DFT (r2SCAN) run on YFe2O4 in R-3m finished: net magnetic moment = 0.0 μB per atom
DFT (r2SCAN) run on yttrium hafnium nitride Y₂Hf₂N₃ in C2/m finished: width of hyperbolic range = 0.00 eV, mean interband ε2 from 800 to 2500 nm = 26
r2SCAN+rVV10 run on ordered FeTe₀.₇₅Se₀.₂₅ in P1 finished: hole mass (at 25° from the normal to the bc plane) = 3.0 m_e, hole mass (at 7° from [101]) = 6.4 m_e, hole mass (at 7° from the normal to the ac plane) = 48 m_e
r2SCAN+rVV10 with HSE06 band edges run on Zn3BeTe4 in I-42m, Te on Zn's site, site 2a at 0 0 0, in the growth that favours it most finished: formation energy with Fermi level in mid gap = 1.83 eV
DFT (r2SCAN) run on CoNi₄Pt₃ intermetallic in C2/m finished: net magnetic moment = 0.8 μB per atom
DFT (r2SCAN) run on SrCaMgAg intermetallic in F-43m finished: formation energy = -0.1 eV per atom
TASK run on Sr₄ZnCdBi₄ intermetallic in Cm, +3.6% isotropic strain within the (001) plane finished: computed smallest direct gap = 0.659 eV
PET-OMat-S (machine-learned potential) run on Ti2NbZn in Fm-3m finished: lowest optical phonon at the zone centre (negative if imaginary) = 162.6 cm⁻¹
DFT (r2SCAN) run on LaPdCd in P-62m (remark: metallic, and in good metals electrons carry most of the heat) finished: bulk over shear modulus = 3.13, longitudinal sound speed = 3.62 km/s, transverse sound speed = 1.71 km/s, mean sound speed = 1.93 km/s, Debye temperature = 199 K, minimum lattice thermal conductivity = 0.47 W/(m K)
DFT (r2SCAN) run on 3R beta-CuCNS in R3m, Se substituting for Cu, 1 in 16 finished: mean distance from the doped site to its nearest neighbour = 1.754 Å, change in volume per atom = 1.161 %
DFT (r2SCAN) run on yttrium niobium boride YNb₂B₆ in P6/mmm finished: reflectance (450 nm) = 47 %, reflectance (550 nm) = 50 %, reflectance (633 nm) = 49 %, reflectance (650 nm) = 49 %
DFT (r2SCAN) run on TiAu₄Al intermetallic in C2/m finished: states at Fermi level with spin-orbit coupling = 0.27 per eV per atom